Computed values

Compound; Space group; Method; Width of hyperbolic range [eV]; Mean interband ε2 from 800 to 2500 nm
Ga₅Zn₂Hf; C2/m; r2SCAN meta-GGA; 0.00; 49
InPt₃Pd; Pnma; r2SCAN meta-GGA; 0.00; 59
Al₂Cu₈Ge; C2/m; r2SCAN meta-GGA; 0.00; 32
Ag₄Ba₂SbAs₃; P4̄m2; r2SCAN meta-GGA; 0.80; 13